compound	symmetry	theory	result
Sc4GaCBi	Cmcm, #63	r2SCAN	ρλ along the worst axis 222 ×10⁻¹⁶ Ω m²
Pd7PtAu4	P-1, #2	r2SCAN	ρλ along the worst axis 12.8 ×10⁻¹⁶ Ω m²; degree of transport spin polarisation 30 %
Ta32N3	P2/m, #10	r2SCAN	ρλ along the worst axis 23.3 ×10⁻¹⁶ Ω m²
TiAuGaAl	Pmmm	r2SCAN	ρλ along the worst axis 13.7 ×10⁻¹⁶ Ω m²